Simulation summary

DFT (r2SCAN) gives FeTeS [Pmn21] (300 K) a median free path ℓ of the phonons that carry heat of 68 nm, a median speed of heat-carrying phonons of 3.2 km s⁻¹ and a median phonon lifetime (heat-carrying modes) of 20 ps.

r2SCAN+rVV10 gives CoNb2S6 [P-1] (at 300 K) a median free path ℓ of the phonons that carry heat of 34 nm, a median speed of heat-carrying phonons of 2.7 km s⁻¹ and a median phonon lifetime (heat-carrying modes) of 11 ps.

r2SCAN+U gives Sr5Mn5O13 [P4/m] (300 K) a median free path ℓ of the phonons that carry heat of 30 nm, a median speed of heat-carrying phonons of 3.5 km s⁻¹ and a median phonon lifetime (heat-carrying modes) of 8.3 ps.

DFT (r2SCAN) gives BaRhF5 [P212121] (300 K) a median free path ℓ of the phonons that carry heat of 11 nm, a median speed of heat-carrying phonons of 1.9 km s⁻¹ and a median phonon lifetime (heat-carrying modes) of 4.5 ps.

r2SCAN+U gives GaCrSnO6 [P42nm] (300 K) a median free path ℓ of the phonons that carry heat of 14 nm, a median speed of heat-carrying phonons of 3.7 km s⁻¹ and a median phonon lifetime (heat-carrying modes) of 3.7 ps.

r2SCAN+rVV10 gives ordered BaAgAs0.5P0.5 [P-6m2] (600 K) a median free path ℓ of the phonons that carry heat of 13 nm, a median speed of heat-carrying phonons of 2.0 km s⁻¹ and a median phonon lifetime (heat-carrying modes) of 5.6 ps.

DFT (r2SCAN) gives Cs2SnGe3O9 [P63/m] (300 K) a median free path ℓ of the phonons that carry heat of 24 nm, a median speed of heat-carrying phonons of 2.4 km s⁻¹ and a median phonon lifetime (heat-carrying modes) of 9.1 ps.

DFT (r2SCAN) gives ordered CuIn0.5Ga0.5O2 [P-3m1] (300 K) a median free path ℓ of the phonons that carry heat of 74 nm, a median speed of heat-carrying phonons of 2.9 km s⁻¹ and a median phonon lifetime (heat-carrying modes) of 21 ps.

r2SCAN+rVV10 gives Tl2B2Se7 [C2/c] (at 300 K) a median free path ℓ of the phonons that carry heat of 15 nm, a median speed of heat-carrying phonons of 1.3 km s⁻¹ and a median phonon lifetime (heat-carrying modes) of 12 ps.

r2SCAN+U gives GdFeO3-type SmTiO3 (600 K) a median free path ℓ of the phonons that carry heat of 20 nm, a median speed of heat-carrying phonons of 2.8 km s⁻¹ and a median phonon lifetime (heat-carrying modes) of 6.1 ps.

r2SCAN+U predicts that MnGe(BO3)2 [R-3] (300 K) has a median free path ℓ of the phonons that carry heat of 44 nm, a median speed of heat-carrying phonons of 4.3 km s⁻¹ and a median phonon lifetime (heat-carrying modes) of 8.9 ps.

DFT (r2SCAN) gives Sr3LaRhO6 [R-3c] (600 K) a median free path ℓ of the phonons that carry heat of 9.0 nm, a median speed of heat-carrying phonons of 2.7 km s⁻¹ and a median phonon lifetime (heat-carrying modes) of 3.0 ps.

DFT (r2SCAN) gives Ti2Ni2GeSb [I-42d] (600 K) a median free path ℓ of the phonons that carry heat of 26 nm, a median speed of heat-carrying phonons of 3.1 km s⁻¹ and a median phonon lifetime (heat-carrying modes) of 6.6 ps.

DFT (r2SCAN) predicts that potassium hexafluoropalladate(IV) [P-3m1] (300 K) has a median free path ℓ of the phonons that carry heat of 5.7 nm, a median speed of heat-carrying phonons of 2.0 km s⁻¹ and a median phonon lifetime (heat-carrying modes) of 2.6 ps.

r2SCAN+U predicts that Ba3NiSb2O9 [P63/mmc] (at 600 K) has a median free path ℓ of the phonons that carry heat of 4.4 nm, a median speed of heat-carrying phonons of 2.6 km s⁻¹ and a median phonon lifetime (heat-carrying modes) of 1.6 ps.

DFT (r2SCAN) gives RuIrF6 [P312] (300 K) a median free path ℓ of the phonons that carry heat of 44 nm, a median speed of heat-carrying phonons of 2.5 km s⁻¹ and a median phonon lifetime (heat-carrying modes) of 16 ps.

DFT (r2SCAN) gives DySCl [P21/c] (at 300 K) a median free path ℓ of the phonons that carry heat of 17 nm, a median speed of heat-carrying phonons of 2.1 km s⁻¹ and a median phonon lifetime (heat-carrying modes) of 8.1 ps.

r2SCAN+rVV10 predicts that ordered BaAs0.5P0.5 [Cm] (600 K) has a median free path ℓ of the phonons that carry heat of 12 nm, a median speed of heat-carrying phonons of 2.0 km s⁻¹ and a median phonon lifetime (heat-carrying modes) of 5.1 ps.

r2SCAN+rVV10 gives Cs2NiP2S6 [P21/c] (at 300 K) a median free path ℓ of the phonons that carry heat of 14 nm, a median speed of heat-carrying phonons of 1.7 km s⁻¹ and a median phonon lifetime (heat-carrying modes) of 8.3 ps.

DFT (r2SCAN) predicts that BeSnAsP [Cc] (600 K) has a median free path ℓ of the phonons that carry heat of 180 nm, a median speed of heat-carrying phonons of 2.7 km s⁻¹ and a median phonon lifetime (heat-carrying modes) of 56 ps.

r2SCAN+rVV10 predicts that CsAs4O6I [P6/mmm] (at 300 K) has a median free path ℓ of the phonons that carry heat of 14 nm, a median speed of heat-carrying phonons of 2.7 km s⁻¹ and a median phonon lifetime (heat-carrying modes) of 4.5 ps.

r2SCAN+rVV10 predicts that ZnGa2Te4 [I-42m] (at 300 K) has a median free path ℓ of the phonons that carry heat of 73 nm, a median speed of heat-carrying phonons of 1.7 km s⁻¹ and a median phonon lifetime (heat-carrying modes) of 39 ps.

DFT (r2SCAN) gives SrCuCrS3 [P21/m] (600 K) a median free path ℓ of the phonons that carry heat of 17 nm, a median speed of heat-carrying phonons of 2.8 km s⁻¹ and a median phonon lifetime (heat-carrying modes) of 5.4 ps.

DFT (r2SCAN) gives HfFeIrAl [F-43m] (300 K) a median free path ℓ of the phonons that carry heat of 110 nm, a median speed of heat-carrying phonons of 2.8 km s⁻¹ and a median phonon lifetime (heat-carrying modes) of 38 ps.

r2SCAN+rVV10 predicts that A7 antimony (300 K) has a median free path ℓ of the phonons that carry heat of 34 nm, a median speed of heat-carrying phonons of 1.7 km s⁻¹ and a median phonon lifetime (heat-carrying modes) of 18 ps.

r2SCAN+U gives La2NiCoO6 [R-3] (at 300 K) a median free path ℓ of the phonons that carry heat of 6.3 nm, a median speed of heat-carrying phonons of 2.6 km s⁻¹ and a median phonon lifetime (heat-carrying modes) of 2.9 ps.

DFT (r2SCAN) predicts that MgTiTeO6 [P-31c] (300 K) has a median free path ℓ of the phonons that carry heat of 36 nm, a median speed of heat-carrying phonons of 3.5 km s⁻¹ and a median phonon lifetime (heat-carrying modes) of 9.9 ps.

DFT (r2SCAN) gives LiNbO3-type zinc metatitanate (600 K) a median free path ℓ of the phonons that carry heat of 14 nm, a median speed of heat-carrying phonons of 3.6 km s⁻¹ and a median phonon lifetime (heat-carrying modes) of 3.5 ps.

DFT (r2SCAN) gives Cu2HgO4 [I41/a] (600 K) a median free path ℓ of the phonons that carry heat of 15 nm, a median speed of heat-carrying phonons of 2.2 km s⁻¹ and a median phonon lifetime (heat-carrying modes) of 6.6 ps.

DFT (r2SCAN) predicts that FeGe2 [I4/mcm] (at 300 K) has a median free path ℓ of the phonons that carry heat of 25 nm, a median speed of heat-carrying phonons of 3.0 km s⁻¹ and a median phonon lifetime (heat-carrying modes) of 7.9 ps.

DFT (r2SCAN) predicts that NaErO2 [R-3m] (600 K) has a median free path ℓ of the phonons that carry heat of 14 nm, a median speed of heat-carrying phonons of 3.1 km s⁻¹ and a median phonon lifetime (heat-carrying modes) of 3.9 ps.

DFT (r2SCAN) predicts that Ta2RuPtSn2 [I-42d] (600 K) has a median free path ℓ of the phonons that carry heat of 41 nm, a median speed of heat-carrying phonons of 2.4 km s⁻¹ and a median phonon lifetime (heat-carrying modes) of 14 ps.